Calculated properties

Formula	Symmetry	Case	Theory	Remark	Result
Ir₉Ru₂Ni	P4/mmm, tetragonal	-	r²SCAN	-	nickel 3d occupation number per atom 8.8; centroid of the occupied Ni 3d PDOS (EF = 0) -2.14 eV; ruthenium 4d occupation number per atom 7.2; centroid of the occupied Ru 4d PDOS (EF = 0) -3.52 eV; iridium 5d occupation number per atom 7.8; centroid of the occupied Ir 5d PDOS (EF = 0) -3.91 eV
melt-quenched amorphous Zr₂Al₂O₇	-	Li interstitial defect (Liᵢ), site-to-site average	HSE	this method missed its lab check; a learned potential made the glass; only 2 of 6 sites gave a value	vertical trap level above the valence band edge for q = 0 → +1 3.57 eV; vertical transition level (0 → +1), depth below the conduction band minimum 1.92 eV
SnHg₅Se₄Te₂	Pm, monoclinic	keeping the Pb₅SnSe₄Te₂ lattice	GGA-PBEsol	-	density of states within about 0.4 eV of the Fermi energy 0.442 states/eV per atom
Sn₈CoLa₄	Pmm2, orthorhombic	-	r²SCAN	-	D(EF) with spin-orbit interaction 0.40 per eV per atom
Sc₂Ca₂O₅	P4/mmm, tetragonal	-	rigid-ion Morse (force field)	-	isotropic shear modulus μ (Hill approximation) 52.03 GPa; Hill Young's modulus EH 138.3 GPa; elastic tensor component C11 283.4 GPa; elastic tensor component C12 158.1 GPa; elastic tensor component C13 49.03 GPa; elastic tensor component C33 196.2 GPa
IrBaK₂O₄	I-4m2, tetragonal	+1% (001) biaxial strain	AK13	-	largest on-site spin moment 1.748 μB
Im-3m Li(100) on Pnma LaBO3(101)	-	-	r2SCAN+rVV10	this method failed a lab check: work of separation	interfacial work of separation 0.90 J/m2
Li2YPaSe4	P2/m	-	r²SCAN	-	magnetic moment per atom 0.00 Bohr magnetons per atom
PdAgZnAl	F-43m	-	optB88-vdW	-	enthalpy of formation -0.36 eV per atom
WBi₆O₁₂	R-3, rhombohedral	temperature: 900, bands: hse06, carriers: electrons, doping: 19	strained cells' stresses (r2SCAN)	-	longitudinal modulus M passed to AMSET 104 GPa
Ca4Pd7Au6	Im-3m	-	r²SCAN	-	D(EF) with spin-orbit interaction 0.27 per eV per atom
TiNb3C3	R3m	-	r²SCAN	-	a-axis length 3.115 Å; c lattice constant 30.68 Å
Rb3Ce2PuS6	C2/m	-	r2SCAN+rVV10 shifted to the HSE06 gap	-	refractive index at 589 nm for light polarized nearly perpendicular to the ab plane 1.98; n(589 nm) at 3° from the a axis 2.12; refractive index at 589 nm for light polarized along b 2.14
K2Si2O5	Cc	K vacancy, site 4a at 0.16 0.22 0.6, in the growth that favours it most	r2SCAN with HSE06 band edges	further charges may be stable	E_f(q = 0, EF = E_VBM) 1.19 eV; E_f(q = -1, EF = E_VBM) 3.20 eV
Ta₄BaO₆	P4/mmm, tetragonal	-	GGA-PBEsol	-	elastic tensor component C33 342.3 GPa; elastic tensor component C44 106.3 GPa; Poisson's ratio (Hill) 0.251; polycrystalline longitudinal sound velocity 5.948 km/s; S-wave velocity of the polycrystalline material 3.431 km/s; ΘD (elastic) 484.2 K
InLiSSe	I2₁2₁2₁, orthorhombic	-3% strain applied along the [100] axis	GGA-PBEsol	-	total (electronic + ionic) dielectric constant 8.8
TaTi₃N₄	Pm-3m, cubic	-	r²SCAN	-	enthalpy of formation -1.73 eV per atom
ZnAu₂MgSr	I-4m2, tetragonal	-	r²SCAN	-	shear elastic modulus 19.3 GPa; Young modulus 52.5 GPa; Poisson's ratio ν 0.36; crystal density 8.51 g/cm^3; bulk modulus (K) 63.0 GPa; universal anisotropy index (5G_V/GR + KV/KR − 6) 0.38
RuCo₅Hf₆	Immm, orthorhombic	-	r²SCAN	-	hafnium 5d occupation number per atom 3.1; centroid of the occupied Hf 5d PDOS (EF = 0) -2.64 eV; cobalt 3d occupation number per atom 7.8; centroid of the occupied Co 3d PDOS (EF = 0) -2.45 eV; ruthenium 4d occupation number per atom 7.4; centroid of the occupied Ru 4d PDOS (EF = 0) -2.85 eV
NbSn₂Se₂Te₄	P3m1, trigonal	-	r2SCAN+D3(BJ)	-	density of states within about 0.2 eV of the Fermi energy 0.436 states/eV per atom
BiNbSe2	R-3m	-	r²SCAN	-	enthalpy of formation -0.63 eV per atom
P4/nmm PaAs2(001) on P-4m2 AlInAs2(100) [zincblende (110)]	-	-	r2SCAN+rVV10	-	shortest interatomic distance across the interface 2.49 Å; interface dipole -0.09 eV
RhBr₃	C2/m, monoclinic	n-type carriers	r2SCAN + spin-orbit coupling	The undoped crystal's own electrons and holes change the coefficient by 10 μV/K or more up to 10¹⁸ per cm³ at 900 K, and the second set's often at heavier doping and lower temperature too. Those values hang on the gap, and on giving electrons and holes the same relaxation time. r2SCAN usually makes a gap too narrow. HSE06 gives these bands a gap of 2.49 eV	Seebeck coefficient S at room temperature and doping concentration 1e+18 cm⁻³ -623 μV/K; Seebeck coefficient S at room temperature and doping concentration 1e+19 cm⁻³ -426 μV/K; Seebeck coefficient S at room temperature and doping concentration 1e+20 cm⁻³ -241 μV/K; Seebeck coefficient S at room temperature and doping concentration 1e+21 cm⁻³ -121 μV/K
Zn₃BaLi₄F₁₂	R32, rhombohedral	-	r²SCAN	-	theoretical smallest direct gap 5.80 eV